Calculations on As3GaIn2 (space group I-4m2, no. 119) with r²SCAN+rVV10 yield a modulus of elasticity in shear of 33.0 GPa, an E of 84.5 GPa, a Poisson's coefficient ν of 0.28, a calculated density of 5.54 g/cm^3, a hydrostatic bulk modulus of 64.0 GPa and a universal elastic anisotropy (AU) of 0.57.
Calculations on AlGd2Ge6 (space group C2/m, no. 12) with DFT (r2SCAN) yield a stiffness coefficient c11 of 124 GPa, a stiffness coefficient c12 of 74.8 GPa, a stiffness coefficient c13 of 44.2 GPa, a stiffness coefficient c22 of 127 GPa, a stiffness coefficient c23 of 39.9 GPa and a stiffness coefficient c33 of 157 GPa.